| formula | symmetry | functional | result |
|---|---|---|---|
| Ni2TiRe2TeO14 | P3 | r2SCAN+U+rVV10 | energy above competing phases 34 meV/atom |
| NaLaTi2O6 | R3 | r²SCAN | energy above competing phases 23 meV/atom |
| InZr2AsTe2 | P-3m1 | r2SCAN+rVV10 | energy above competing phases 37 meV/atom; states at Fermi level 0.28 per eV per atom |